First-principles data

[r2SCAN+rVV10] Be1 Te2 Zn1 (No. 31), 600 K: cubic anharmonic force as a percentage of the harmonic force at classical thermal displacements = 28, % of heat-carrying phonon scattering from 4ph processes = 19, 100 × κC/(κP + κC) = 1
[r2SCAN] Ni3 Sc2 Sr1 (No. 123): 3d orbital population per Sc atom (occupied states) = 2.0, EF-referenced center of mass of the occupied Sc 3d partial DOS = -2.05 eV, 3d orbital population per Ni atom (occupied states) = 9.0, EF-referenced center of mass of the occupied Ni 3d partial DOS = -1.75 eV
[r2SCAN] Ca1 Cs2 F12 Pd3 (No. 166): magnetic moment per atom = 0.00 Bohr magnetons per atom
[r2SCAN+U] MnScO3 (P63cm) (remark: without LO-TO splitting): highest optical phonon frequency at Γ = 756 cm⁻¹
[r2SCAN] Ba1 Ge2 Mg2 (No. 139): superconducting critical temperature Tc at μ* = 0.10 = 0.00 K, superconducting critical temperature Tc at μ* = 0.16 = 0.00 K
[r2SCAN] Bi1 Cu6 Ni3 Sn2 (No. 156): unit cell dimension a = 4.235 Å, lattice constant c = 10.90 Å, ρ_calc = 9.846 g/cm^3, average nearest-neighbour interatomic distance = 2.561 Å
[r2SCAN+rVV10 with HSE06 band edges] Cs1 S4 Si1 Sm1 (No. 19), Sm vacancy (V_Sm) (remark: further charges may be stable): number of unpaired electrons outside 4f shells in charge state +2 = 1, number of unpaired electrons outside 4f shells in charge state +1 = 0.00, number of unpaired electrons outside 4f shells in charge state -1 = 0.00, number of unpaired electrons outside 4f shells in charge state -3 = 0.00
[r2SCAN] Ge2 Pd2 Y1 (No. 139): maximum phonon wavenumber = 272 cm⁻¹, phonon band center = 139 cm⁻¹, Debye temp. (from avg. phonon frequency) = 267 K, width of the widest forbidden frequency range between phonon bands = 34 cm⁻¹, zero-point vibrational energy = 25.9 meV per atom, mass-specific isochoric heat capacity at 298 K = 0.267 J/(g K)
[r2SCAN+rVV10] a-Zr–Si–Hf–O (13.7 at.% Zr, 11 at.% Si, 8.7 at.% Hf and 66.7 at.% O) (remark: a learned potential made the glass): glass-limit thermal conductivity at 300 K from Cahill's formula = 0.95 W/(m K), κ_min (Cahill-Pohl, high-T limit) = 1.1 W/(m K), longitudinal sound velocity = 5.17 km/s, shear-wave velocity VS = 2.75 km/s
[r2SCAN+rVV10] Ca2 La1 Si2 Zn2 (No. 166): absorption cross section per particle volume (C_abs/V) for a small sphere immersed in water, 400 to 700 nm = 20 μm²/μm³, absorption cross section per particle volume (C_abs/V) for a small sphere immersed in water, 700 to 1350 nm = 7.1 μm²/μm³
[r2SCAN] Cu1 La1 N1 O1 (No. 129): Cu local moment = 0.43 Bohr magnetons, N local moment = 0.48 Bohr magnetons
[r2SCAN+rVV10] Fe2 S3 Ta1 (No. 11): worst-axis ρ0λ = 333 ×10⁻¹⁶ Ω m², degree of spin polarization of the current = -34 %
[r2SCAN] B2 Hf2 Re1 (No. 127): ρ_calc = 14.46 g/cm^3, energy relative to competing phases = -34 meV per atom, atomisation energy per atom = 7.35 eV/atom, DOS at EF = 0.22 per eV per atom
[r2SCAN+rVV10] C3H6P2O3 (No. 31): splitting of the top two valence bands = 0.00 eV
[r2SCAN] B3 Nb1 W1 (No. 63), (110) slab, Nb termination above W: Δz of surface Nb (positive away from the slab center) = -0.14 Å
[r2SCAN+rVV10] Br8 In3 Na3 Pb1 (No. 166): splitting of the top two valence bands = 0.18 eV